First-principles data

According to r2SCAN, recoil-free γ-ray resonance absorption by ruthenium-99 in Ta3Ru (No. 123) has a ruthenium isomer shift referenced to metallic ruthenium of -0.05 mm/s, an electric quadrupole interaction parameter eQV_zz for ruthenium of -0.54 mm/s, a Ru-site Vzz of -6.93 ×10²¹ V/m² and an EFG asymmetry parameter η at the Ru site of 0.00.
According to r2SCAN, recoil-free γ-ray resonance absorption by ruthenium-99 in Sc4NiRu2 (No. 166) has a ruthenium isomer shift referenced to metallic ruthenium of 0.28 mm/s, an electric quadrupole interaction parameter eQV_zz for ruthenium of -0.05 mm/s, a Ru-site Vzz of -0.66 ×10²¹ V/m² and an EFG asymmetry parameter η at the Ru site of 0.00.